DFT results

- LiAgZnIn in F-43m: HSE06 wavenumber of the lowest-lying optical phonon at the Brillouin zone centre (negative if imaginary) 102.7 cm⁻¹
- trigonal Ag₂AuIn in P3m1, (112̄0)-oriented surface, film thickness 7.5 Å: r2SCAN (remark: doubtful) N(E) within ~0.2 eV of E_F 0.255 states/eV per atom
- trigonal Cd₅BeS₃Se₃ in P3m1: PBEsol+D3(BJ) directional harmonic mean hole mass ⟨1/m_h*⟩⁻¹ 0.298 mₑ
- tetragonal YCoNiGe₂ in I4̄m2: r2SCAN unscreened plasma frequency 4.96 eV, √⟨v_F²⟩ 6.13 ×10⁵ m/s, ρλ 12.9 ×10⁻¹⁶ Ω m², minimum unscreened plasma frequency 4.40 eV, largest principal value of ω_p 5.91 eV, resistivity scaling figure of merit ρλ for the best axis 9.25 ×10⁻¹⁶ Ω m²
- rhombohedral MoS₂ (0001) on a RuAs₂ (001) substrate: r²SCAN+rVV10 with HSE06 band edges valence-band offset (film minus the substrate) -0.162 eV, conduction-band offset (film minus the substrate) 0.251 eV
- monoclinic CaFe₂Si₄O₁₂ in C2: r²SCAN+U highest phonon frequency ω_max 1151 cm⁻¹, highest longitudinal-optic mode frequency at the Brillouin zone centre 1151 cm⁻¹, average phonon frequency 486 cm⁻¹, equivalent Debye temperature for the first phonon frequency moment 933 K, maximum phonon gap 92 cm⁻¹, vibrational zero-point energy 90.4 meV atom⁻¹
- orthorhombic SrWO₄ in Cmc2₁: r2SCAN (remark: has imaginary modes) high-frequency dielectric constant ε_∞ 4.57, real part of the refractive index 2.14, refractive index anisotropy (Δn) 0.183, sub-gap reflectivity R 0.131, electronic polarizability volume 10.5 Å³ per formula unit, highest polar LO phonon frequency 914 cm⁻¹; vs experiment: SrWO4 (scheelite, I41/a): refractive index 1.8765 (single crystal, at 808 nm, in the basal plane, minimum deviation prism)
- Ca2Ni7InP3 in I-4m2: r2SCAN d_NN(Ni–P) 2.18 Å, d_NN(Ni–In) 2.60 Å, shortest Ni–Ni distance 2.60 Å, d_NN(Ca–P) 2.87 Å